With r²SCAN, harmonic, at constant volume, we obtain for hexagonal Zn2GaO2N (space group P6_3mc) a harmonic heat capacity at 298 K by r2SCAN of 114.6 J/(mol K).